First-principles data

## C₁₅H₈FNO₂ in P1̄
r2SCAN+rVV10 results
mean electron mass: 4.20 m_e